Hf3C2N (space group P-3m1) | r²SCAN-L | volume of the unit cell: 73.18 Å³ | number of formula units Z: 1 | volume per atom: 12.20 Å³
BaCoV3O8 (space group R-3m) | PBE+U | volume of the unit cell (hexagonal axes): 591.6 Å³ | number of atoms in the cell: 39 | volume per atom: 15.17 Å³
rock-salt CaTe (space group Fm-3m) | DFT (PBEsol) | volume of the unit cell: 249.1 Å³ | number of atoms in the cell: 8
GaNbMoO7 (space group R3) | r2SCAN meta-GGA | volume of the unit cell (hexagonal axes, 30 atoms): 572.7 Å³
Zr4FeCu3 (space group P4/mmm) | HSE06 hybrid DFT | volume of the unit cell: 140.1 Å³ | number of atoms in the cell: 8 | volume per atom: 17.52 Å³
Pd2ZrIn (space group Fm-3m) | r2SCAN meta-GGA | volume of the unit cell (Z = 4): 285.3 Å³ | volume per atom: 17.83 Å³
Ti2PSn (space group P63/mmc) | PET-MAD-S 1.6 (machine-learned potential) | volume of the unit cell (Z = 2): 142.9 Å³
Er2B4C (space group Immm) | r2SCAN meta-GGA | volume of the unit cell (14 atoms): 157.8 Å³ | volume per atom: 11.27 Å³
TaMoReSe6 (space group Cm) | rVV10 | volume of the unit cell (18 atoms): 388.1 Å³ | volume per atom: 21.56 Å³
TaW2Mo3 (space group Cmm2) | DFT (PBEsol) | volume of the unit cell: 189.7 Å³ | number of formula units Z: 2
NbSnSe2Te2 (space group P2/m) | rev-vdW-DF2 | volume of the unit cell: 171.5 Å³ | number of atoms in the cell: 6 | volume per atom: 28.58 Å³
Na2MnF5 (space group C2/c) | r²SCAN+U | volume of the unit cell (Z = 4): 425.9 Å³
BaAgGe3 (space group I4mm) | r2SCAN meta-GGA | volume of the unit cell (10 atoms): 230.4 Å³
Na3PS4 (space group Pmn21) | r2SCAN meta-GGA | volume of the unit cell (16 atoms): 413.0 Å³
HoVB4 (space group P6/mmm) | DFT (PBE) | volume of the unit cell (6 atoms): 57.66 Å³
KCr20S32 (space group P2/m) | r2SCAN meta-GGA | volume of the unit cell (Z = 1): 1027 Å³